DFT results

Within r2SCAN+rVV10, Na3YPu2Se6 (space group C2/m) is found to have an atomic volume of 26 Å³ per atom.

a Fd-3m ZnGa2O4(100)/P4_2/nmc ZrO2(001) heterostructure was studied in r2SCAN+rVV10 with HSE06 band edges, where its valence band offset E_v(ZnGa2O4) − E_v(ZrO2) equals -0.11 eV and its conduction band offset E_c(ZnGa2O4) − E_c(ZrO2) equals -1.38 eV.